[r2SCAN+rVV10] Y₂ZrN₂S₂ in P2₁/c, no. 14: crystallographic density D_x = 4.71 g cm⁻³, decomposition energy (negative if stable) = 22 meV per atom, cohesive energy per atom = 6.51 eV/atom
[r2SCAN meta-GGA] YMg4Ga2 in P42/mnm: zz component of the Y electric-field-gradient tensor in its principal axis system = 2.97 ×10²¹ V/m², η of the EFG at Y = 0.10, zz component of the Mg electric-field-gradient tensor in its principal axis system = 0.65 ×10²¹ V/m², η of the EFG at Mg = 0.89, size of the Mg NMR quadrupolar coupling C_Q = 3.14 MHz, highest-frequency Mg NQR line = 0.845 MHz
[r2SCAN meta-GGA] Pd₁₃Sb₂ in P1̄, no. 2: ρλ along the worst axis = 17.2 ×10⁻¹⁶ Ω m²
[r2SCAN+rVV10] K₂TiTeS₂ in Cmcm, no. 63: electron band mass = 0.93 m_e
[r2SCAN meta-GGA] Ti₃FePd₁₂ in P6̄m2, no. 187: cell volume per atom = 15 A^3/atom
[r2SCAN meta-GGA] Mg₂ReNi₆H₉ in P3̄1m, no. 162: crystallographic density D_x = 7.60 g cm⁻³, decomposition energy (negative if stable) = 176 meV per atom, cohesive energy per atom = 3.30 eV/atom, N(E_F) = 0.37 per eV per atom
[r2SCAN meta-GGA] NaCdAs in Pnma, no. 62: K/G = 1.98, speed of longitudinal sound waves = 3.81 km s⁻¹, transverse wave speed c_T = 2.10 km s⁻¹, average speed of sound = 2.34 km s⁻¹, θ_D = 246 K, minimum lattice contribution to the thermal conductivity = 0.56 W/m-K
[r2SCAN + spin-orbit coupling] CaHCl3 in P21/c: SOC-induced valence-band spin splitting = 0.00 meV, valence-band spin-splitting constant = 0.00 eV Å, spin splitting of the conduction band = 0.00 meV, SOC-induced spin-splitting parameter α (conduction band) = 0.00 eV Å
[r2SCAN meta-GGA] ordered Rb₀.₅Li₀.₅Cl in P4/nmm, no. 129, +2.4% uniaxial strain along [001], other dimensions held: average distance from each atom to its closest neighbor = 2.650 Å, minimum distance from Rb to its nearest neighbors = 3.372 Å, largest Rb–ligand distance in the first coordination shell = 3.958 Å
[r2SCAN meta-GGA] BaCoS₂O₈ in C2/m, no. 12: softest optical mode frequency at q = 0 (negative if unstable) = -353.2 1/cm
[r2SCAN+U] double perovskite Ba2MnWO6 in Fm-3m: MFP above which phonons contribute half of κ_L at 300 K from the Boltzmann transport equation with r²SCAN+U = 11.9 nm, four-phonon contribution to the total scattering rate of heat-carrying phonons at 300 K (BTE, r2SCAN+U) = 13.8 %
[r2SCAN meta-GGA] Ba2MnPt3Sn4 in P-4m2: crystallographic density D_x = 9.38 g cm⁻³
[r2SCAN meta-GGA] face-centered cubic lead: crystallographic density D_x = 11.03 g cm⁻³, decomposition energy (negative if stable) = -1 meV per atom, cohesive energy per atom = 2.82 eV/atom, N(E_F) = 0.49 per eV per atom [measured: density 11.34 g/cm³ (cast), cohesive energy 2.03 eV per atom (298 K)]
[HISS+SOC] Y6WO12 in R-3, -1.5% biaxial strain in the (11-20) plane: calculated lowest direct band-gap energy E_dir = 5.156 eV
[r2SCAN+rVV10 shifted to the HSE06 gap] Tl2TaBr4Cl2 in C2/m: 589 nm refractive index for polarization 8° off the c-axis = 2.10, refractive index at 589 nm for light polarized almost perpendicular to the bc plane = 2.27, refractive index n_b at 589 nm = 2.35
[r2SCAN+rVV10] Cu₂HgGeTe₂Se₂ in Fmm2, no. 42: DOS(E_F) (with SOC) = 0.02 per eV per atom
[r2SCAN meta-GGA] Ti₃Au₂In in P4/mmm, no. 123: volume dependence of the magnetic moment, ∂ln m/∂ln V = 0.87
[r2SCAN+rVV10] C₁₄H₁₀N₂O₅Zn in P2/c, no. 13: crystallographic density D_x = 1.85 g cm⁻³
[Boltzmann equation in PET-MAD, on a structure that the potential relaxed and DFT didn't, with K's mass set to 23] K4In4Ge12Si7 in P-43n, temperature: 300, mass of: K, mass: 23.0: mean phonon thermal conductivity at 300 K from ML-potential Boltzmann transport with mass substitution on one element = 1.61 W/m-K, κ_L along the highest-κ_L direction with one element's mass modified (BTE, MLIP, 300 K) = 1.61 W/m-K, phonon thermal conductivity κ_ph in the lowest-κ direction at 300 K, from the Boltzmann equation with an ML potential and a modified mass for one element = 1.61 W/m-K, MLIP-BTE phonon thermal conductivity anisotropy factor (highest/lowest direction) at 300 K with one element's atomic mass modified = 1.00, average κ_L at 300 K without isotope scattering (MLIP, BTE, one element's mass altered) = 1.62 W/m-K, mean relative phonon linewidth at 300 K (BTE, machine-learning potential, one element's mass changed) = 3.77 %
[r2SCAN+U] CuPd2O4 in Fd-3m: reflectance (λ = 450 nm) = 35 %, reflectance (λ = 550 nm) = 58 %, reflectance (λ = 633 nm) = 53 %, reflectance (λ = 650 nm) = 52 %
[r2SCAN+rVV10] B2 neptunium monotelluride: Np-projected spin moment magnitude from a calculation with spin-orbit coupling = 4.12 Bohr magnetons, total spin moment M_spin with spin–orbit coupling (SOC) = 4.81 μB per formula unit
[r2SCAN meta-GGA] Ca2Ga in P-62m: bare Drude plasma energy = 2.61 eV, minimum principal-axis bare plasma energy ħω_p,min = 1.07 eV, lowest plasmon frequency = 3.77 eV, transparency window width above the plasmon energy = 0.00 eV, Q_LSP (−ε′/ε″) at 633 nm = 1.1, α_s (opaque sample) = 38 %
[r2SCAN meta-GGA] V₄Co₂Si₅ in Ibam, no. 72: E_f = -0.5 eV/atom
[r2SCAN meta-GGA] theta-Al2Cu in I4/mcm, neutral Al vacancy, 24-atom cell, Al-rich: formation energy E_f = 1.3 eV